When a Sn-on-Ag antisite defect (SnAg) in Ag<sub>2</sub>BeSnS<sub>4</sub> [I-4] (Wyckoff position 2c at (0, 0.5, 0.25)) is calculated with r2SCAN with HSE06 band edges, the unpaired electron count at charge +3 is 0.00, the unpaired electron count at charge +2 is 1, the unpaired electron count at charge +1 is 0.00 and the unpaired electron count at charge -1 is 0.00.